Simulation summary

Compound, Space group, Case, Functional, Remark, Result
melt-quenched amorphous Ga24Se76, -, -, r2SCAN+rVV10, a learned potential made the glass, mass density ρm 4.47 g/cm^3
Mo(110) on N-ended TaN(11−21) (ε-TaN structure), -, -, r2SCAN+rVV10, -, work of separation 3.82 J m-2; W_adh (upper limit 2 × metal surface energy) 3.82 J m-2; angle of contact 82 deg; vertical distance across the interface 1.07 angstrom
Na5OsO6, No. 12, -, r²SCAN, -, Néel temperature TN 54 K; magnetic ordering temperature in the mean-field approximation 75 K; Weiss temperature 39 K; bandwidth of spin-wave excitations 66 meV; maximum spin wave speed c_max 12 km s⁻¹; minimum spin-wave velocity 5.1 km s⁻¹
Ba2GeN, No. 62, -, r2SCAN+rVV10, -, bulk modulus (K) 36.5 GPa
MgGa4O7, No. 15, -, r²SCAN, without LO-TO splitting, highest Γ-point phonon frequency 797 cm-1
Mg2Au4Ga, C2/m, -, r²SCAN, -, heat of formation -0.34 eV per atom
VNiGe, No. 194, -, r²SCAN, -, first-neighbor distance r(Ni–Ge) 2.37 angstrom; first-neighbor distance r(V–V) 2.65 angstrom
NiAs-type aluminium phosphide, -, under 4 GPa, HSE06, -, lowest q = 0 optical phonon frequency ν_opt (minus sign if imaginary) 203.1 cm-1
beta-sodium titanium(III) diphosphate, -, -, HSE06, -, electronic part of the relative permittivity (εel) 2.75; index of refraction 1.66; birefringence 0.036; reflectance R (hν < Eg) 0.061; electronic polarizability αe 11.7 Å³ per formula unit
Sr2CaSnTe4, No. 10, -, r2SCAN+rVV10, -, stiffness coefficient c11 70.3 GPa; stiffness coefficient c12 19.8 GPa; stiffness coefficient c13 29.9 GPa; stiffness coefficient c22 69.5 GPa; stiffness coefficient c23 29.0 GPa; stiffness coefficient c33 61.6 GPa
Na2AgNiBr6, No. 1, -, r2SCAN+U+rVV10, -, net spin moment 0.00 μ_B/atom
Np5PS4, No. 87, -, r²SCAN, -, heat of formation -1.98 eV per atom
LaCoAl2, No. 63, -, r²SCAN, -, volume-normalized absorption cross section of a small nanosphere in water (400–700 nm) 14 μm²/μm³; volume-normalized absorption cross section of a small nanosphere in water (700–1350 nm) 5.3 μm²/μm³
Fr6H5I, No. 12, -, r2SCAN+rVV10, -, mean atoms-in-molecules (AIM) basin volume for Fr 48.0 Å^3; mean atoms-in-molecules (AIM) basin volume for H 21.8 Å^3; mean atoms-in-molecules (AIM) basin volume for I 58.6 Å^3
Ni2Sc2Te5, No. 12, -, r2SCAN+rVV10, -, heat of formation -0.75 eV per atom
Mg2Ge3O8, No. 12, "nitrogen on the oxygen site (N_O), crystallographic site 4i, (x, y, z) = (0.1, 0, 0.37)", r2SCAN with HSE06 band edges, further charges may be stable, (0/-) charge transition level above the VBM 2.43 eV; (0/-) charge transition level below the CBM 2.89 eV
Nd2Co2Al, No. 71, -, r²SCAN, 4f moments left out, log-log slope of magnetic moment versus volume 1.54; bulk modulus (K) 71.7 GPa
Pt2SnO6, No. 12, (001) surface plane, r²SCAN, -, work function 6.72 eV
K3IBrCl, No. 11, -, HSE06, -, computed smallest direct gap 5.14 eV; computed Eg^SOC 4.93 eV; computed lowest direct bandgap including spin-orbit interaction 4.93 eV
UFe5Sn, Pnma, -, r²SCAN, -, heat of formation -0.01 eV per atom
Ba2BiAlS5, No. 36, "(100) surface plane, Ba2BiAlS5 termination above Ba2BiAlS5", r2SCAN+rVV10, -, position of filled surface states above the valence band edge 0.22 eV; energy of the lowest unoccupied surface state below the CBM 0.36 eV; direction-averaged surface stress (tensile positive) -0.1 N/m
Tl4Nd3BiS8, No. 166, -, r2SCAN+rVV10, 4f levels left out, energy above the hull (EAH) 2 meV/atom; crystallographic density Dx 6.49 g/cm^3; formation energy per atom including spin-orbit coupling -1.333 eV per atom
Lu4Ni13C4, Cmmm, -, r²SCAN, -, "width of the photon-energy range with hyperbolic dispersion 0.00 eV; mean ε2 over 800–2500 nm (interband only, no Drude term) 39"
Y7Ru2Bi2, No. 44, -, r²SCAN, -, crystallographic density Dx 6.81 g/cm^3
magnesium germanium diphosphide, No. 122, -1% isotropic strain within the (100) plane, r²SCAN, without LO-TO splitting, highest Γ-point phonon frequency 394 cm-1
smithsonite (zinc(II) carbonate), No. 167, chlorine on the oxygen site (Cl_O), r2SCAN with HSE06 band edges, -, (+/-) charge transition level above the VBM 3.90 eV; (+/-) charge transition level below the CBM 1.93 eV
Pu2C2I, C2/c, -, r²SCAN, -, heat of formation -0.71 eV per atom
MnV3Se6, No. 146, -, r²SCAN, -, first-neighbor distance r(V–Se) 2.51 angstrom; first-neighbor distance r(Mn–Se) 2.54 angstrom
KZn2(BO3)Cl2, R32, Al on Zn's site, r2SCAN with HSE06 band edges, further charges may be stable, "zero-phonon line (ZPL) for hole capture at q = 0 4.92 eV; relaxation energy for hole capture in charge state 0 1.91 eV; average phonon energy for hole capture in charge state 0 44 meV; S (Huang–Rhys, lower bound) for h⁺ capture at q = 0 43.4; classical barrier height Eb for nonradiative h⁺ capture at q = 0 1.18 eV; peak photon energy emitted if hole capture by the 0 charge state is radiative 3.01 eV"
Ag2AuSb4, C2/m, -0.5% biaxial strain in the (001) plane, HISS, -, density of states within about 0.2 eV of the Fermi energy 0.428 states/eV per atom
CrMo2Fe6Si3, No. 71, -, optPBE-vdW, -, density of states within about 0.4 eV of the Fermi energy 0.896 states/eV per atom; spin polarization P close to the Fermi level 70.17 %; maximum atom-resolved spin moment 1.594 μ_B
BaMoO3, No. 8, -, r2SCAN+U, has imaginary modes, min. phonon freq. (imag. as negative) -228 cm-1; highest lattice vibrational frequency 703 cm-1; highest longitudinal-optic mode frequency at the Brillouin zone centre 697 cm-1